| formula | space group | method | result |
|---|---|---|---|
| Mg<sub>6</sub>Sc<sub>2</sub>N | P-31m | r2SCAN | unit cell volume (Z = 6) 1105 Å³ |
| B3 aluminum monophosphide | - | PBE | unit cell volume (Z = 4) 166.9 Å³ |